{"formula": "CoCu2Al2", "sg": "I4mm", "xc": "r2SCAN+rVV10", "remark": "doubtful: it includes the strain energy of another functional's geometry", "formation enthalpy [eV atom⁻¹]": -0.20}
{"formula": "ordered MoS1.5Te0.5", "sg": "No. 12", "xc": "SevenNet-l3i5+D3(BJ) (machine-learned potential)", "remark": "without LO-TO splitting", "top zone-centre optical mode [cm-1]": 430}
{"formula": "MnPSiO", "sg": "No. 26", "xc": "PET-OMat-S (machine-learned potential)", "lowest zone-center optical phonon frequency (negative if imaginary) [cm-1]": -56.46}
{"formula": "rock-salt barium telluride", "sg": "No. 225", "case": "-1.5% (110) biaxial strain", "xc": "rev-vdW-DF2", "remark": "without LO-TO splitting", "top zone-centre optical mode [cm-1]": 107}
{"formula": "MoIr2Al8", "sg": "No. 71", "xc": "DFT-r2SCAN", "μ_Mo [μ_B]": 0.40}
{"formula": "KBaP", "sg": "F-43m", "xc": "AFQMC on cohesion (with the RPA's size correction)", "auxiliary-field QMC cohesive energy E_coh [eV atom⁻¹]": 2.91, "fraction of the cohesive energy due to electron correlation [%]": 45}
{"formula": "TiRuIrAl", "case": "(110) thin film, thickness of about 11 Å, with substitution of the outermost Al by Ga", "xc": "HISS", "calculated band gap E_g [eV]": 0.00}
{"formula": "Cs2MnCdBr6", "sg": "P-3m1", "case": "1 + 1 superlattice", "xc": "LDA+U", "electron band mass [m_0]": 0.37}
{"formula": "Co3Ni2Ir2", "sg": "No. 12", "xc": "DFT-r2SCAN", "formation enthalpy [eV atom⁻¹]": 0.02}
{"formula": "Ti2Ge", "sg": "No. 140", "xc": "DFT-PBEsol", "formation enthalpy [eV atom⁻¹]": -0.62}
{"formula": "Ta2Pt3S8", "sg": "No. 55", "case": "at T = 300 K", "xc": "DFT-r2SCAN", "median free path ℓ of the phonons that carry heat [nm]": 94, "median velocity of the phonons responsible for heat conduction [km s⁻¹]": 2.1, "median phonon lifetime (heat-carrying modes) [ps]": 35}
{"formula": "InAlAs2(001) with a ScGa2 overlayer", "xc": "r2SCAN with HSE06 band edges", "remark": "this method failed its lab check", "n-type barrier height [eV]": 0.37, "p-type barrier height [eV]": 0.99}
{"formula": "Zr3Ru3Ge2B", "sg": "No. 189", "xc": "DFT-r2SCAN", "elastic constant C11 [GPa]": 345, "elastic constant C12 [GPa]": 124, "elastic constant C13 [GPa]": 141, "elastic constant C33 [GPa]": 275, "elastic constant C44 [GPa]": 137}
{"formula": "Mn4GeC2As", "sg": "P-6m2", "xc": "vdW-DF2", "atomic volume [A^3/atom]": 12.2}
{"formula": "Pt3Rh", "sg": "No. 187", "case": "in the unit cell of Pt3Au", "xc": "DFT-PBEsol", "calculated band gap E_g [eV]": 0.00}
{"formula": "SrAg3Sn", "sg": "No. 8", "xc": "DFT-r2SCAN", "ω_p [eV]": 3.93, "Fermi-surface rms average of v_F [×10⁵ m/s]": 6.49, "figure of merit ρ_0λ [×10⁻¹⁶ Ω m²]": 22.5, "minimum unscreened plasma frequency [eV]": 3.52, "largest intraband plasma frequency [eV]": 4.35, "electrical resistivity times electron mean free path (ρ·λ) for transport along the best axis [×10⁻¹⁶ Ω m²]": 18.2}
{"formula": "LaNi2", "sg": "No. 191", "xc": "DFT-r2SCAN", "La 5d orbital occupancy per atom": 2.3, "E_F-referenced center of mass of the occupied La 5d partial DOS [eV]": -2.49, "La 4f orbital occupancy per atom": 0.2, "E_F-referenced center of mass of the occupied La 4f partial DOS [eV]": -1.83, "Ni 3d orbital occupancy per atom": 8.9, "E_F-referenced center of mass of the occupied Ni 3d partial DOS [eV]": -2.00}
{"formula": "LaLuO3(100) [Pnma]/Cu2CdSiTe4(110) [I-42m] heterojunction", "xc": "r2SCAN+rVV10 with HSE06 band edges", "valence-band edge of the film above that of the substrate [eV]": -1.87, "conduction-band edge of the film above that of the substrate [eV]": 3.55}
{"formula": "YTa3N6", "sg": "No. 11", "case": "negative charge carriers (e⁻)", "xc": "r2SCAN+SOC", "remark": "The undoped crystal's own electrons and holes change the coefficient by 10 μV/K or more up to 10¹⁸ per cm³ at 900 K, and the second set's often at heavier doping and lower temperature too. Those values hang on the gap, and on giving electrons and holes the same relaxation time. r2SCAN usually makes a gap too narrow. HSE06 gives these bands a gap of 1.29 eV", "Seebeck coefficient at 600 K and a carrier concentration of 1e+18 cm⁻³ [uV/K]": -570, "Seebeck coefficient at 600 K and a carrier concentration of 1e+19 cm⁻³ [uV/K]": -374, "Seebeck coefficient at 600 K and a carrier concentration of 1e+20 cm⁻³ [uV/K]": -184, "Seebeck coefficient at 600 K and a carrier concentration of 1e+21 cm⁻³ [uV/K]": -37}
{"formula": "Ag2Al2TeS3", "sg": "No. 5", "case": "(110)-oriented surface, Te-terminated, with Al beneath, from the bulk band edges", "xc": "DFT-HSE06", "surface ionisation energy [eV]": 6.43}
{"formula": "Sc3Rh3Ge2As", "sg": "No. 189", "xc": "DFT-r2SCAN", "volume-normalized absorption cross section of a small nanosphere in water (400–700 nm) [μm²/μm³]": 13, "volume-normalized absorption cross section of a small nanosphere in water (700–1350 nm) [μm²/μm³]": 5.7}
{"formula": "(Al0.979Lu0.021)2O3", "sg": "No. 167", "case": "randomly substituted solid solution", "xc": "DFT-HSE06", "calculated band gap with SOC [eV]": 7.55, "calculated band-gap bowing [eV]": 8.41, "optical bowing coefficient including spin–orbit interaction [eV]": 24.95}
{"formula": "C20H16Cl2N2O4Zn2", "sg": "No. 2", "xc": "r2SCAN+rVV10", "hull distance [meV/atom]": 171, "atomisation energy per atom [eV atom⁻¹]": 5.08, "volumetric mass density [g/cc]": 1.90}
{"formula": "BaSBr", "sg": "No. 12", "xc": "DFT (LDA)", "formation enthalpy [eV atom⁻¹]": -2.10}